At the r2SCAN+U level, CrFe3O8Zn2 (R-3m, rhombohedral) shows a u_rms of Zn along c at 298 K of 0.071 Å, an rms displacement of Zn perpendicular to c at 298 K of 0.074 Å, a u_rms of Fe along c at 298 K of 0.070 Å, an rms displacement of Fe perpendicular to c at 298 K of 0.066 Å, a u_rms of Cr along c at 298 K of 0.055 Å and an rms displacement of Cr perpendicular to c at 298 K of 0.061 Å.
According to r2SCAN+rVV10, BaMg2Se3 (Immm, orthorhombic) has an rms vibrational amplitude of Ba in the a direction at 298 K of 0.106 Å, an rms displacement of Ba along the b axis at 298 K of 0.131 Å, a u_rms of Ba along c at 298 K of 0.112 Å, an rms vibrational amplitude of Mg in the a direction at 298 K of 0.109 Å, an rms displacement of Mg along the b axis at 298 K of 0.111 Å and a u_rms of Mg along c at 298 K of 0.099 Å.
According to r2SCAN+rVV10, La3ZnO (Imma) has an rms vibrational amplitude of O in the a direction at 298 K of 0.097 Å, an rms displacement of O along the b axis at 298 K of 0.105 Å and a u_rms of O along c at 298 K of 0.102 Å.
At the r2SCAN+rVV10 level, Se5Sr6Te (C2/m, monoclinic) shows an rms vibrational amplitude of Se in the a direction at 298 K of 0.099 Å, an rms displacement of Se along the b axis at 298 K of 0.098 Å and a u_rms of Se along c at 298 K of 0.099 Å.
According to r²SCAN, AsMgPt5 (P4/mmm, tetragonal) has a u_rms of Mg along c at 298 K of 0.084 Å, an rms displacement of Mg perpendicular to c at 298 K of 0.083 Å, a u_rms of Pt along c at 298 K of 0.073 Å, an rms displacement of Pt perpendicular to c at 298 K of 0.069 Å, a u_rms of As along c at 298 K of 0.066 Å and an rms displacement of As perpendicular to c at 298 K of 0.073 Å.
According to r2SCAN+rVV10, Ca2Se4SnSr (P2/m, monoclinic) has an rms vibrational amplitude of Sr in the a direction at 298 K of 0.103 Å, an rms displacement of Sr along the b axis at 298 K of 0.093 Å, a u_rms of Sr along c at 298 K of 0.097 Å, an rms vibrational amplitude of Ca in the a direction at 298 K of 0.102 Å, an rms displacement of Ca along the b axis at 298 K of 0.099 Å and a u_rms of Ca along c at 298 K of 0.102 Å.
At the r2SCAN+U level, F3KMnO3P (P21/c, monoclinic) shows an rms vibrational amplitude of F in the a direction at 298 K of 0.132 Å, an rms displacement of F along the b axis at 298 K of 0.117 Å and a u_rms of F along c at 298 K of 0.118 Å.
At the r2SCAN+U level, MnO6Sm2Ti (P21/c, monoclinic) shows an rms vibrational amplitude of Ti in the a direction at 298 K of 0.064 Å, an rms displacement of Ti along the b axis at 298 K of 0.065 Å, a u_rms of Ti along c at 298 K of 0.064 Å, an rms vibrational amplitude of O in the a direction at 298 K of 0.080 Å, an rms displacement of O along the b axis at 298 K of 0.078 Å and a u_rms of O along c at 298 K of 0.082 Å.
According to r²SCAN, EuFSbZn (P4/nmm, tetragonal) has a u_rms of F along c at 298 K of 0.120 Å and an rms displacement of F perpendicular to c at 298 K of 0.114 Å.
At the r²SCAN level, KNaO2Zn (C2/c, monoclinic) shows an rms vibrational amplitude of Zn in the a direction at 298 K of 0.095 Å, an rms displacement of Zn along the b axis at 298 K of 0.107 Å, a u_rms of Zn along c at 298 K of 0.089 Å, an rms vibrational amplitude of O in the a direction at 298 K of 0.116 Å, an rms displacement of O along the b axis at 298 K of 0.124 Å and a u_rms of O along c at 298 K of 0.102 Å.
At the r2SCAN+U level, As2FeInO8 (I-4m2, tetragonal) shows a u_rms of O along c at 298 K of 0.080 Å and an rms displacement of O perpendicular to c at 298 K of 0.099 Å.
According to r²SCAN, ilmenite-type MgGeO3 (R-3) has a u_rms of Mg along c at 298 K of 0.069 Å, an rms displacement of Mg perpendicular to c at 298 K of 0.067 Å, a u_rms of Ge along c at 298 K of 0.057 Å, an rms displacement of Ge perpendicular to c at 298 K of 0.051 Å, a u_rms of O along c at 298 K of 0.066 Å and an rms displacement of O perpendicular to c at 298 K of 0.063 Å.